crystal & space group & system & functional & remark & result \\
\hline
Hg$_{3}$S$_{2}$Te & P3m1, no. 156 & - & rSCAN & doubtful: it includes the strain energy of another functional's geometry & energy of formation -0.22 eV per atom \\
SrGe2P2 & P42mc & O on P's site, in the growth that favours it most & r²SCAN with HSE06 band edges & - & formation energy with Fermi level at valence band top (charge +1) 1.72 eV; formation energy with Fermi level at valence band top (charge -1) 3.20 eV \\
cubic BaF2 & Fm-3m & Cl on F's site & r²SCAN with HSE06 band edges & further charges may be stable & emission width at 300 K (electron capture at charge +2) 1.21 eV \\
Hf$_{6}$VAs$_{2}$ & P31m, no. 157 & Hf-site Nb (12-fold site), on 1 of 18 sublattice sites & HSE06 & doubtful: it includes the strain energy of another functional's geometry & substitution energy -0.29 eV \\
CsRb4I5 & Immm & - & r²SCAN+rVV10 & - & volume 50.3 Å³ per atom \\
monoclinic Bi$_{2}$Te$_{2}$O$_{5}$(TeO$_{3}$)$_{2}$ & - & Te self-interstitial, growth conditions giving the lowest defect formation energy & r²SCAN with HSE06 band edges & - & formation energy with Fermi level in mid gap 3.03 eV \\
Sc$_{7}$BCl$_{12}$ (11$\bar{2}$0) surface & R3, no. 146 & Cl termination above Cl and Cl, from the bulk band edges & HSE06 & - & surface electron affinity 3.45 eV \\
MnTl2SiPo4 & I-42m & - & r²SCAN+rVV10 & - & sizes of spin moments (with spin-orbit coupling, Mn) 4.41 μB \\